Calculated properties

ordered NaAlSe₀.₅S₁.₅ (space group C2, monoclinic)
functional: r2SCAN
energy above hull (E_hull): 3 meV atom⁻¹
cohesive energy: 3.96 eV/atom
crystallographic density Dx: 2.44 g/cc

C₁₆H₁₉CrS₂ (space group P1̄, triclinic)
functional: r2SCAN+rVV10
energy above hull (E_hull): 120 meV atom⁻¹
cohesive energy: 4.79 eV/atom
crystallographic density Dx: 1.51 g/cc

Cs₃Na₂P₃Ti (space group Cmce, orthorhombic)
functional: r2SCAN+rVV10
energy above hull (E_hull): 0.0 meV atom⁻¹
cohesive energy: 2.97 eV/atom
crystallographic density Dx: 3.61 g/cc

C₉H₁₃Cl₂N₃O₄PtS (space group P1̄, triclinic)
functional: r2SCAN+rVV10
energy above hull (E_hull): 392 meV atom⁻¹
cohesive energy: 4.41 eV/atom
crystallographic density Dx: 2.36 g/cc
formation energy per atom including spin-orbit coupling: -0.249 eV/atom